{"compound": "C18H48GeSi4", "space_group": "R3, No. 146", "method": "r2SCAN+rVV10", "energy above hull [meV/atom]": 71, "cohesive energy [eV/atom]": 4.05, "density [g/cm³]": 1.19}
{"compound": "Ag2HgSSe3Sn", "space_group": "Cm, No. 8", "method": "r2SCAN+rVV10", "energy above hull [meV/atom]": 24, "cohesive energy [eV/atom]": 2.98, "density [g/cm³]": 6.27, "formation energy with spin-orbit coupling [eV/atom]": -0.268}